First-principles data

According to DFT-r2SCAN, As1 C1 Hf1 Ti1 in P6_3mc, No. 186 has a wavelength (dip in reflectance) of 450 nm and a reflectance (dip in reflectance) of 42 %.

According to DFT-HSE06, the O6 Pt3 Zn1(021) surface in Cmmm, No. 65 (terminated by 2 O over O, from the bulk band edges) has a surface electron affinity of 4.74 eV.

According to DFT-r2SCAN, Ge2 Mn1 Pd3 in Pnma, No. 62 has a bulk modulus of 141 GPa.

At the r2SCAN with HSE06 band edges level, chromium on the magnesium site in Bi1 Mg1 O5 V1 in P2_1/c, No. 14 (remark: further charges may be stable) shows a unpaired electrons (charge +3) of 1, a unpaired electrons (charge +2) of 2, a unpaired electrons (charge +1) of 3 and a unpaired electrons (charge 0) of 4.

At the DFT-HSE06 level, Zr on La's site in H-type La2Si2O7 in P-1 (site 2i at 0.24 0.72 0.35) shows an emission width at 300 K (hole capture at charge 0) of 0.77 eV.

At the DFT-r2SCAN level, Mn2 Ni1 Se4 in Fd-3m, No. 227 shows a field gradient's asymmetry (Se) of 0.00.

At the DFT-r2SCAN level, Cd1 P1 Rb1 in P-6m2, No. 187 shows a lowest optical phonon at the zone centre (negative if imaginary) of 70.64 cm⁻¹.

At the DFT-HSE06 level, niobium on the zirconium site in a-ZrSiO4 (remark: this method missed its lab check; a learned potential made the glass; only 2 of 6 sites gave a value) shows a standard deviation over sites of the vertical level above valence band (charge 0 to -1) of 0.23 eV.